First-principles data

Compound; Space group; Theory; Result
NaLiWO4; Cc; r2SCAN; "volume of the conventional unit cell 432.9 Å³; number of formula units Z 4"
CsRbCl8; No. 7; PBE; "volume of the conventional unit cell 681.9 Å³; number of formula units Z 2"
MnFeAl4; No. 123; PBEsol; volume of the conventional unit cell (6 atoms) 76.38 Å³
cubic germanium telluride; -; PBE+D3; "volume of the conventional unit cell 207.9 Å³; number of atoms in the cell 8"
Rb2CuAuO4; No. 38; SevenNet-l3i5 (machine-learned potential); "volume of the conventional unit cell 346.1 Å³; number of formula units Z 2"
AuTe2I; No. 51; r2SCAN; volume of the conventional unit cell (8 atoms) 255.4 Å³
Cs2BaEuI6; P21/c; PBE; volume of the conventional unit cell (Z = 2) 1074 Å³
SrY2NiO5; No. 33; r2SCAN+U; volume of the conventional unit cell (36 atoms) 476.3 Å³
Pd3Au3Ga2; No. 189; PET-MAD-S 1.6 (machine-learned potential); volume of the conventional unit cell (Z = 1) 126.6 Å³
Sc2GaP; No. 63; LDA; "volume of the conventional unit cell 291.5 Å³; number of formula units Z 4"
AlInGa4P2Sb4; No. 8; PET-OMat-S (machine-learned potential); "volume of the conventional unit cell (24 atoms) 671.9 Å³; volume per atom 27.99 Å³"
TaAl2; No. 62; r2SCAN; "volume of the conventional unit cell 192.0 Å³; number of formula units Z 4"
ordered PtS1.5Se0.5; No. 156; LDA; "volume of the conventional unit cell 104.1 Å³; number of atoms in the cell 6"
chlorine; No. 64; BLYP+D3; "volume of the conventional unit cell 221.6 Å³; number of atoms in the cell 8"
silver hexachloroplatinate; No. 148; r2SCAN+rVV10; "volume of the conventional unit cell (hexagonal axes) 597.2 Å³; number of atoms in the cell 27"
C18H14Br4; No. 2; r2SCAN+rVV10; volume of the conventional unit cell (Z = 2) 829.4 Å³
Ti6PdSb; No. 200; r2SCAN; "volume of the conventional unit cell 134.2 Å³; number of atoms in the cell 8; volume per atom 16.78 Å³"
bcc antimony; -; MACE-MPA-0 (machine-learned potential); volume of the conventional unit cell (2 atoms) 53.62 Å³
C8H6N2O2S4; P-1; r2SCAN+D3(BJ); volume of the conventional unit cell (22 atoms) 268.8 Å³
Co2HfGa; No. 123; vdW-DF3-opt2; "volume of the conventional unit cell (Z = 1) 53.53 Å³; volume per atom 13.38 Å³"
MgFeH3; Pm-3m; r2SCAN; "volume of the conventional unit cell 35.45 Å³; number of atoms in the cell 5"
Al2BP3; No. 156; SevenNet-l3i5 (machine-learned potential); "volume of the conventional unit cell 105.0 Å³; number of formula units Z 1"
hcp Sc; P63/mmc; r2SCAN; volume of the conventional unit cell (2 atoms) 49.94 Å³
Rb3ErNb2O8; P-3m1; r2SCAN; "volume of the conventional unit cell 259.1 Å³; number of atoms in the cell 14"